DFT results

Formula	Space group	Functional	Remark	Result
NiS3	Im-3	r²SCAN+rVV10	-	volume of the conventional unit cell (32 atoms) 535.0 Å³; volume per atom 16.72 Å³
C3 Cl3 N3	C2/c	r²SCAN+rVV10	-	unit cell volume 597.6 Å³; number of atoms in the cell 36; volume per atom 16.60 Å³
C1 Cd1 Ge1 S1	Pmm2	PBEsol	-	unit-cell volume 70.37 Å³; number of formula units Z 1
Fe1 Hf1 Sn1	F4̄3m	r²SCAN	-	unit cell volume 240.0 Å³; number of atoms in the cell 12; volume per atom 20.00 Å³
Ge2 Mn6 Si2 Sn2 Y1	P6/mmm	PBE	-	unit cell volume (13 atoms) 198.0 Å³
Cu1 Ga1 La2 Si1	Cmcm	PBEsol	-	unit-cell volume 457.4 Å³; number of atoms in the cell 20
B4C	Cm	HSE06	-	unit cell volume 214.8 Å³; number of atoms in the cell 30
C2 Nb1 Ta1	P4/mmm	r²SCAN	-	cell volume 44.70 Å³; number of formula units Z 1; volume per atom 11.18 Å³
TiVCo2Bi2	P-4m2	r²SCAN	doubtful	unit cell volume (Z = 1) 107.4 Å³
Cs1 Sb6 Ta2 V4	C2/m	r²SCAN+rVV10	-	unit cell volume (Z = 2) 634.7 Å³
arsenopyrite-type RuSbS	-	r²SCAN+rVV10	-	volume of the conventional unit cell 219.8 Å³; number of atoms in the cell 12
NiTi2	Fm-3m	PBEsol	-	cell volume 191.9 Å³; number of formula units Z 4
Br1 Cl1 H1 Na1	Cm	r²SCAN+rVV10	-	volume of the unit cell 183.0 Å³; number of formula units Z 2; volume per atom 22.88 Å³
As4 Co3 P4 Rh1	P1	r²SCAN	-	volume of the conventional unit cell (12 atoms) 176.1 Å³; volume per atom 14.67 Å³
Cl1 H3 Na4	Pm3̄m	LDA	-	unit-cell volume (8 atoms) 130.3 Å³
B2 Bi1 P1	R3m	AM05	-	volume of the unit cell (hexagonal axes, 12 atoms) 191.8 Å³
Cd3 Hg2 S1 Te4	R3m	Stillinger-Weber (force field)	-	unit cell volume (hexagonal axes) 957.2 Å³; number of atoms in the cell 30
Fe1 O6 Ru1 Sr2	Fm3̄m	WC	-	unit cell volume 472.2 Å³; number of formula units Z 4; volume per atom 11.80 Å³
Cd5 Hg3 S7 Te1	Cm	PBEsol	-	unit-cell volume 835.5 Å³; number of formula units Z 2
As4 Ba4 Si1	P4̄3n	r²SCAN+rVV10	-	cell volume V (72 atoms) 2366 Å³
W	Pm3̄n	MACE-MPA-0 (machine-learned potential)	-	cell volume V (8 atoms) 129.3 Å³
CoPt2Ni2Si4	P3m1	PBE	-	volume of the conventional unit cell 129.4 Å³; number of atoms in the cell 9
Au7 Eu4 Sn9	P4̄m2	PBE+U	-	volume of the unit cell 526.4 Å³; number of formula units Z 1
Cu1 P2	P2₁/c	LAK	-	unit cell volume 201.2 Å³; number of formula units Z 4
Ba2 Bi2 Cu1 Pt1	P6̄m2	PBEsol	-	unit cell volume 181.2 Å³; number of atoms in the cell 6; volume per atom 30.21 Å³
PuCmFe₄	R3̄m	r²SCAN	-	conventional cell volume (hexagonal axes, 72 atoms) 1185 Å³; volume per atom 16.46 Å³
Be2Cd3STe4	Imm2	HSE12s	-	unit cell volume 547.1 Å³; number of atoms in the cell 20
Bi1 Sn1 Te3	R3̄	r²SCAN+D3(BJ)	-	unit cell volume (hexagonal axes, 30 atoms) 1073 Å³
KBr3	R-3m	r²SCAN0	-	unit cell volume (hexagonal axes) 557.1 Å³; number of formula units Z 3; volume per atom 46.43 Å³
In5PAs2Sb2	Imm2	SevenNet-l3i5 (machine-learned potential)	-	volume of the conventional unit cell 630.9 Å³; number of formula units Z 2
Mg4NiCu	I422	BEEF-vdW	-	cell volume 215.1 Å³; number of atoms in the cell 12; volume per atom 17.92 Å³
Br2 Mg4 N1 Sb1	I4̄m2	LDA	-	unit-cell volume 330.9 Å³; number of atoms in the cell 16; volume per atom 20.68 Å³